Calculated properties

With r2SCAN, we obtain for NaLi$_2$TaSi$_4$O$_{12}$ (P2$_1$, no. 4) a cell volume V (40 atoms) of 451.2 Å³.
Calculations on CoFeTi$_2$O$_6$ (R3, no. 146) with PBE yield a cell volume V (hexagonal axes, Z = 3) of 312.6 Å³ and a volume per atom of 10.42 Å³.